{"compound": "Cu2NiO4", "space_group": "#15", "method": "r²SCAN+U+rVV10", "cell volume [Å³]": 268.0, "number of formula units Z": 4}
{"compound": "BaRuIn4", "space_group": "#51", "method": "r²SCAN", "cell volume [Å³]": 310.2, "number of formula units Z": 2, "volume per atom [Å³]": 25.85}
{"compound": "Ba8Ag3Au2", "space_group": "#65", "method": "r²SCAN", "cell volume (Z = 2) [Å³]": 1043, "volume per atom [Å³]": 40.12}
{"compound": "HfNbZn2", "space_group": "#225", "method": "r²SCAN", "cell volume (16 atoms) [Å³]": 268.7, "volume per atom [Å³]": 16.79}
{"compound": "Hf2CoAl8", "space_group": "P4/mmm", "method": "r²SCAN", "cell volume [Å³]": 177.2, "number of formula units Z": 1}
{"compound": "TlCu3S2", "space_group": "#12", "method": "HSE06", "cell volume (Z = 4) [Å³]": 445.1, "volume per atom [Å³]": 18.55}
{"compound": "ScAlN2", "space_group": "#26", "method": "PBEsol", "cell volume [Å³]": 92.98, "number of formula units Z": 2}
{"compound": "tetragonal SrTiO3", "space_group": "I4/mcm", "method": "PET-MAD-S 1.6 (machine-learned potential)", "cell volume (20 atoms) [Å³]": 238.2}
{"compound": "CsFeO2", "space_group": "#15", "method": "r²SCAN+U", "cell volume [Å³]": 338.9, "number of formula units Z": 4}
{"compound": "Pt2Zn4AlSi", "space_group": "P-6m2", "method": "PBEsol", "cell volume (8 atoms) [Å³]": 120.4}
{"compound": "Ta2TeO8", "space_group": "#14", "method": "r²SCAN", "cell volume [Å³]": 260.3, "number of formula units Z": 2}
{"compound": "Cu2HgSiSTe2Se", "space_group": "#8", "method": "HSE06", "cell volume (Z = 2) [Å³]": 397.6}
{"compound": "Fe3Ni2", "space_group": "#123", "method": "r²SCAN", "cell volume [Å³]": 113.2, "number of formula units Z": 2, "volume per atom [Å³]": 11.32}
{"compound": "Hg3ZnSe2Te2", "space_group": "#160", "method": "Stillinger-Weber (force field)", "cell volume (hexagonal axes) [Å³]": 701.8, "number of formula units Z": 3}
{"compound": "NaAgNpCl6", "space_group": "#163", "method": "r²SCAN+rVV10", "cell volume [Å³]": 468.7, "number of formula units Z": 2}
{"compound": "Pt2Cu", "space_group": "#63", "method": "rev-vdW-DF2", "cell volume (12 atoms) [Å³]": 173.1}